Computed values

r²SCAN+rVV10 run on P4/nmm CaHI(001) on Fd-3m C(100) finished: shortest nearest-neighbor distance across the interface = 3.30 angstrom
r²SCAN+rVV10 run on cubic AuZn(110) on tetragonal InGaP2(100) [zincblende (110)], fit 2 finished: shortest nearest-neighbor distance across the interface = 2.33 angstrom, dipole potential step across the interface = 0.0963 eV
r²SCAN+rVV10 run on cubic PbSe(100) on cubic In2O3(100) finished: shortest nearest-neighbor distance across the interface = 2.23 angstrom
r²SCAN+rVV10 run on Fm-3m Au(111) on I41/amd TiO2(101) finished: shortest nearest-neighbor distance across the interface = 2.44 angstrom, dipole potential step across the interface = 0.10 eV
r²SCAN+rVV10 run on tetragonal Ti5Te4(110) on wurtzite-derived Zn2PN3(100) finished: shortest nearest-neighbor distance across the interface = 2.10 angstrom, dipole potential step across the interface = 0.01 eV
r²SCAN+rVV10 run on hexagonal Zr3Al3C5(0001) on tetragonal InGaAs2(112) [zincblende (110)] finished: shortest nearest-neighbor distance across the interface = 2.45 angstrom, dipole potential step across the interface = -2.13 eV
r²SCAN+rVV10 run on Fm-3m TiC(100) on Fm-3m Rb2O(100) finished: shortest nearest-neighbor distance across the interface = 3.30 angstrom, dipole potential step across the interface = 3.01 eV
r²SCAN+rVV10 run on Pnma Ir2Si(001) on P-3m1 CaCd2As2(0001) finished: shortest nearest-neighbor distance across the interface = 2.59 angstrom, dipole potential step across the interface = 1.02 eV